amorphous Zn0.2Sn0.2O0.6, substitutional carbon impurity at the oxygen site, average over sites by HSE06 hybrid DFT (remark: this method missed its lab check; a learned potential made the glass; only 3 of 6 sites gave a value) -> vertical level above valence band (charge -1 to 0) 0.79 eV, vertical level below conduction band (charge -1 to 0) 1.71 eV
M-yttrium tantalate (C2/c, no. 15), native tantalum interstitial by HSE06 hybrid DFT (remark: further charges may be stable) -> transition level above valence band (0/-1) 4.73 eV, transition level below conduction band (0/-1) 0.99 eV
ordered ZnSn0.5Si0.5O3 (R3, no. 146) by LDA+U -> mean electronic relative permittivity 4.289, long-wavelength refractive index (mean over directions) 2.071, birefringence (extraordinary less ordinary index) -0.021
GdSO5H (P21/c, no. 14) by r2SCAN meta-GGA -> bulk modulus 92 GPa
MnSbSe2I (C2/m), at 300 K by r²SCAN+rVV10 -> median speed (heat carriers along the best direction) 1.3 km/s, median lifetime (heat carriers along the best direction) 5.2 ps
monoclinic Pb2O3(10-1)/tetragonal Pb2ZrTiO6(100) [perovskite (110)] interface by r²SCAN+rVV10 -> shortest distance across 2.14 Å
Pa2N3Cl (C2/m, no. 12) by r²SCAN+rVV10 -> rms displacement along one axis at 298 K (Pa) 0.067 Å, rms displacement along one axis at 298 K (N) 0.083 Å, rms displacement along one axis at 298 K (Cl) 0.104 Å
CuYTeS (R-3m, no. 166) by r2SCAN meta-GGA -> volume 24 Å³ per atom
SnPtNb14 (Cmmm, no. 65) by DFT-LDA (remark: doubtful: it includes the strain energy of another functional's geometry) -> energy of formation -0.1 eV per atom
C18H18Eu2N2O22 (P-1, no. 2) by r²SCAN+rVV10 -> shear modulus 14.4 GPa, Young's modulus 36.6 GPa, Poisson ratio 0.27, density 2.52 g/cm³, hydrostatic bulk modulus 20.6 GPa, universal anisotropy index 5.3
AuNi2AgO4 (P-6m2, no. 187) by HSE06 hybrid DFT -> calculated band gap 0.0 eV
VMgBiO5 (P21/c, no. 14), magnesium on the bismuth site by r²SCAN with HSE06 band edges -> unpaired electrons (charge +1) 0.00, unpaired electrons (charge 0) 1, unpaired electrons (charge -1) 0.00
Rb6Br5F (C2/m, no. 12) by r²SCAN+rVV10 shifted to the HSE06 gap -> refractive index at long wavelengths 1.59, electronic permittivity 2.54, refractive index at 589 nm 1.61, birefringence at long wavelengths 0.001, birefringence at 589 nm 0.002, Abbe number 40
In2AgPo3I (Cm, no. 8) by r²SCAN+rVV10 shifted to the HSE06 gap -> calculated onset above band gap 0.21 eV, onset of direct absorption at 10 per μm 1.83 eV, direct absorption at 589 nm 18 per μm, efficiency of an ideal solar cell 0.5 μm thick by direct absorption 16.4 %
YGG (yttrium gallium garnet), (110) face, top layer a half-occupied layer of Ga, then O, from the bulk band edges by HSE06 hybrid DFT -> surface electron affinity 2.6 eV
Ir3Nb (P63/mmc, no. 194) by HSE06 hybrid DFT -> energy of formation -0.8 eV per atom